DFT results

According to PBEsol, the palladium nickel boride PdNi2B [Cmcm] has a cell volume of 162.3 Å³ and a number of atoms in the cell of 16.
At the PET-MAD-S 1.6 (machine-learned potential) level, LiAlS2 (lithium aluminum disulfide) [I-42d] shows a unit cell volume (Z = 4) of 318.0 Å³.
According to r2SCAN, Li3CuAl2O4F2 [P63/mmc] has a unit cell volume (24 atoms) of 205.9 Å³.
According to r2SCAN, the lithium manganese aluminum boride LiMn8Al3B8 [P2/m] has a unit-cell volume of 194.2 Å³ and a number of atoms in the cell of 20.
According to r2SCAN+D4, FeB-type manganese monoboride has a volume of the unit cell of 65.92 Å³ and a number of formula units Z of 4.
At the r2SCAN level, the strontium aluminum tin oxide SrAl2SnO6 [I-42m] shows a unit-cell volume of 206.5 Å³ and a number of formula units Z of 2.
At the r2SCAN level, Sc2ZrO5 [P21/c] shows a unit-cell volume of 750.1 Å³, a number of formula units Z of 8 and a volume per atom of 11.72 Å³.
At the LDA level, SnO2 [P3121] (remark: doubtful: the cell may not be fully relaxed) shows a cell volume (9 atoms) of 130.3 Å³ and a volume per atom of 14.48 Å³.
At the r2SCAN level, SiGe [P63/mmc] shows a cell volume of 71.44 Å³, a number of formula units Z of 2 and a volume per atom of 17.86 Å³.
According to r2SCAN, NiPd2Te2 [Ibam] has a unit cell volume of 373.6 Å³, a number of atoms in the cell of 20 and a volume per atom of 18.68 Å³.
At the PBEsol level, Pb4Cd2Se5Te [P-3m1] shows a cell volume of 324.6 Å³, a number of formula units Z of 1 and a volume per atom of 27.05 Å³.
According to MACE-MPA-0+D3(BJ) (machine-learned potential), the silver manganese indium telluride AgMn2InTe4 [I-42m] has a cell volume of 513.4 Å³, a number of atoms in the cell of 16 and a volume per atom of 32.09 Å³.
At the r2SCAN level, Na2Si2O5 (disodium disilicate) [P2_1/c] shows a unit-cell volume (36 atoms) of 466.2 Å³ and a volume per atom of 12.95 Å³.
At the PBEsol level, LuCdGe [P63mc] shows a conventional cell volume of 122.5 Å³ and a number of formula units Z of 2.
According to r2SCAN+D3(BJ), Li2Bi2O2SSe [P4mm] has a volume of the unit cell (Z = 1) of 134.0 Å³ and a volume per atom of 16.75 Å³.
At the PET-OMAD-S (machine-learned potential) level, altaite (lead(II) telluride) shows a cell volume (8 atoms) of 267.1 Å³ and a volume per atom of 33.39 Å³.